Calculated properties

demicheleite-(Cl) (bismuth sulfochloride) (No. 62)
functional: PET-MAD-S 1.6+D3(BJ) (machine-learned potential)
unit-cell volume: 309.0 Å³
number of atoms in the cell: 12
volume per atom: 25.75 Å³

Rb3HS (No. 2)
functional: r²SCAN+rVV10
unit-cell volume: 334.4 Å³
number of formula units Z: 2

Li2H2SO5 (P21)
functional: DFT (PBEsol)
unit-cell volume (20 atoms): 204.6 Å³
volume per atom: 10.23 Å³

PuFrF6 (No. 148)
functional: DFT (r2SCAN)
unit-cell volume (hexagonal axes, 24 atoms): 481.2 Å³

VAgCs2S4 (No. 70)
functional: BLYP
unit-cell volume (Z = 8): 2295 Å³
volume per atom: 35.86 Å³

Al3InAsSb3 (No. 8)
functional: PET-OMat-S (machine-learned potential)
unit-cell volume: 477.0 Å³
number of formula units Z: 2

Fe8Mn (No. 139)
functional: DFT (r2SCAN)
unit-cell volume: 213.8 Å³
number of atoms in the cell: 18

Sc18Mo2PoO36 (P-3)
functional: r²SCANh
unit-cell volume: 647.5 Å³
number of formula units Z: 1